* BeZnO2 [P3m1]: SevenNet-0 (machine-learned potential) cell volume V 38.42 Å³, number of atoms in the cell 4
* ordered PbZr₀.₅Ti₀.₅O₃ [P4/mmm, no. 123]: GGA-PBE cell volume V (10 atoms) 137.6 Å³
* SnInPSe [P3m1, no. 156]: r2SCAN+D3(BJ) cell volume V (Z = 1) 111.8 Å³
* Sr₄NiFeGe₂O₁₂ [P4/mmm, no. 123]: r²SCAN cell volume V 219.6 Å³, number of atoms in the cell 20
* PtCuAl₂ [Fm-3m, no. 225]: EAM (force field) cell volume V 222.5 Å³, number of formula units Z 4
* Ta₅W₂C₇ [R-3m, no. 166]: GGA-PBE cell volume V (hexagonal axes, Z = 3) 462.1 Å³, volume per atom 11.00 Å³
* chalcopyrite copper indium diselenide [I-42d, no. 122]: LDA cell volume V 371.8 Å³, number of atoms in the cell 16
* BaAuGa [Pnma, no. 62]: HSE06 cell volume V 314.5 Å³, number of atoms in the cell 12
* CaMgV₂O₇ [C2, no. 5]: r2SCAN+D3(BJ)-ATM cell volume V 287.3 Å³, number of formula units Z 2
* CaFe₂S₄ [I4₁/amd, no. 141]: PET-OMat-S (machine-learned potential) cell volume V 509.1 Å³, number of formula units Z 4
* molybdenum: GGA-PBE cell volume V (2 atoms) 31.66 Å³, volume per atom 15.83 Å³
* Y₃RhPt [P2₁/c, no. 14]: r²SCAN cell volume V (Z = 4) 491.0 Å³
* HfPo [P6₃/mmc, no. 194]: OFR2 cell volume V (Z = 2) 98.45 Å³
* GaIn₆P₂As₅ [R3m, no. 160]: r²SCAN cell volume V (hexagonal axes) 1129 Å³, number of atoms in the cell 42
* TaPd2Al [P4/mmm]: optB88-vdW cell volume V (Z = 1) 61.40 Å³
* ScZr₂N₃ [P6₃mc, no. 186]: r²SCAN cell volume V 142.1 Å³, number of formula units Z 2
* Ba2TaSnO6 [P4/mmm]: MACE-MPA-0 (machine-learned potential) cell volume V 150.4 Å³, number of atoms in the cell 10
* LaCo5Al2 [I4/mmm]: HSE06 (remark: doubtful) cell volume V (Z = 2) 251.2 Å³
* Cs2CuAlCl5F [P-1]: HSE06 cell volume V (20 atoms) 704.2 Å³
* Li₃AgI₄ [Amm2, no. 38]: MACE-MPA-0 (machine-learned potential) cell volume V 554.7 Å³, number of atoms in the cell 16
* Mo₂BC₂ [Imm2, no. 44]: GGA-PBEsol cell volume V 91.20 Å³, number of atoms in the cell 10
* LaZnPO [P4/nmm, no. 129]: r²SCAN cell volume V 144.9 Å³, number of formula units Z 2
* LaBiO₄ [P2₁/c, no. 14]: r2SCAN+rVV10 cell volume V 376.3 Å³, number of atoms in the cell 24
* AgBiOTe [P4/nmm, no. 129]: PET-OMAD-S (machine-learned potential) cell volume V (Z = 2) 164.8 Å³